crystal & space group & case & method & remark & result \\
\hline
BaSrPdGa & R3m & - & DFT-HSE06 & - & C13 8.87 GPa; C33 19.82 GPa; C44 2.84 GPa; Hill-averaged Poisson ratio 0.401; longitudinal sound velocity vl (polycrystalline) 2.292 km s⁻¹; transverse elastic wave velocity in the polycrystal 0.930 km s⁻¹ \\
Li₂SrRuSi & P4/nmm, tetragonal & - & DFT-r2SCAN & - & mass density 3.32 g cm⁻³; ΔE vs. competing phases 13 meV/atom; E_coh 3.56 eV per atom; total density of states (TDOS) at EF 0.40 per eV per atom \\
AgCuAlF₆ & P3̄1c, trigonal & - & DFT-r2SCAN & - & hull distance 50 meV/atom; E_coh 4.29 eV per atom; mass density 4.41 g cm⁻³ \\
PbNi₂F₉ & P321, trigonal & - & DFT-r2SCAN & - & largest site-resolved magnetic moment 1.92 Bohr magnetons; spontaneous magnetization 0.00 T; FM stabilisation energy against the most favourable competing order -28 meV per magnetic atom \\
Ba3RhIn & Pm & - & DFT-r2SCAN & - & nearest-neighbour Rh–In distance 2.72 Å; nearest-neighbour Ba–Rh distance 2.78 Å \\
Na2Se3 & Pnma & Na vacancy, in the growth that favours it most & r2SCAN with HSE06 band edges & further charges may be stable & formation energy for EF in the middle of the band gap 0.36 eV \\
crystalline Nb₃VN₄ gate electrode on amorphous HfO₂, with 7 O/nm² at the interface & - & - & r2SCAN with HSE06 band edges & a learned potential made the glass; doubtful & Schottky barrier Φp 2.952 eV \\
SiBr₂F₁₀ & P2₁/c, monoclinic & - & r2SCAN+rVV10 & - & silicon electric field gradient (Vzz) -4.32 ×10²¹ V/m²; asymmetry parameter of the electric field gradient at Si 0.07; bromine electric field gradient (Vzz) -158 ×10²¹ V/m²; asymmetry parameter of the electric field gradient at Br 0.14; modulus of the bromine nuclear quadrupole coupling e²Qq/h 1180 MHz; highest pure quadrupole resonance frequency of bromine 592 MHz \\